When LiBa2TcN4 (space group P21/m) is calculated with HSE06 hybrid DFT, the calculated energy gap is 2.5 eV.
When non-crystalline SiBOxNy (Si:B = 88:12, O:N = 21:79) is calculated with r2SCAN meta-GGA (remark: a learned potential made the glass), the εs is 7.890.
We ran r2SCAN meta-GGA on alpha-Na2Si2O5 (at 300 kelvin) and found that its median group velocity vg of the heat carriers is 2.8 km s⁻¹.
When a V(110) coating on corundum-type Al2O3(0001) is calculated with r2SCAN+rVV10 (remark: this method failed a lab check: a work of adhesion's change between two substrates), the reversible work per unit area to separate the interface into two free surfaces is 2.00 J m-2, the W_adh (upper limit 2 × metal surface energy) is 2.00 J m-2 and the contact angle is 108 deg.
When Nb7Ru (space group Im-3m) (+1.5% uniaxial strain along [001]) is calculated with r2SCAN+SOC, the atomic volume is 17 A^3/atom.
We ran r2SCAN meta-GGA on Ca5Ag4Sn (space group P4/mmm) and found that its E_f is -0.4 eV atom⁻¹.
When Na2C2O4N8·3H2O (space group C2) is calculated with r2SCAN meta-GGA, the electron–LO-phonon coupling constant αe is 16.9, the hole Fröhlich coupling constant is 13.2 and the mean LO phonon frequency ωLO is 57 meV.
We ran r2SCAN+rVV10 on a hexagonal VB2(10-11)/chalcopyrite-type CuPN2(100) stack and found that its minimum atom–atom distance between film and substrate is 1.48 angstrom and its interface dipole is -0.285 eV.
We ran r2SCAN meta-GGA on SrScPt2Ga4 (space group Amm2) (remark: metallic, and in good metals electrons carry most of the heat) and found that its electronic thermal conductivity κe at room temperature estimated using the Wiedemann-Franz law is 17 W m⁻¹ K⁻¹, its B/G is 2.35, its longitudinal wave speed cL is 3.99 km s⁻¹, its transverse sound velocity is 2.08 km s⁻¹, its average sound velocity is 2.33 km s⁻¹, its θD is 261 K and its minimum lattice thermal conductivity is 0.64 W m⁻¹ K⁻¹.
We ran r2SCAN meta-GGA on TlAg4F7 (space group P-1) and found that its Tl–F nearest-neighbor distance is 2.15 angstrom and its Ag–F nearest-neighbor distance is 2.23 angstrom.
We ran DFT (PBEsol) on CaMg5Se6 (space group C2/m) ((100) plane strained biaxially by -1%) and found that its ε(0) is 17.
We ran r2SCAN meta-GGA on the (211) facet of RhP3 (space group Im-3) (terminated by a half layer of Rh over P) and found that its mean E_surf is 1.62 J m-2 and its azimuthally averaged mean surface stress (tensile > 0) is 0.4 N/m.
When half-Heusler HfCoSb (space group F-43m) is calculated with r2SCAN meta-GGA, the one-dimensional r.m.s. amplitude of vibration of hafnium atoms at 298 K is 0.059 angstrom, the one-dimensional r.m.s. amplitude of vibration of cobalt atoms at 298 K is 0.061 angstrom and the one-dimensional r.m.s. amplitude of vibration of antimony atoms at 298 K is 0.060 angstrom.
We ran HSE06 hybrid DFT on the (101) facet of LaPd4Sn2 (space group I4/mcm) (14.6 Å slab) and found that its near-Fermi-level density of states (DOS, window half-width ≈ 0.2 eV) is 0.412 states/eV per atom.
We ran r2SCAN meta-GGA on ScVO2(SeO3)2 (space group P21/c) and found that its ε(0) is 12.
We ran r2SCAN+rVV10 shifted to the HSE06 gap on Cs4Au6S5 (space group P31m) and found that its static refractive index n(0) is 2.19, its high-frequency relative permittivity is 4.81, its refractive index at a wavelength of 589 nm is 2.30, its Δn (long-wavelength limit) is 0.154, its birefringence at 589 nm is 0.187 and its Abbe value is 14.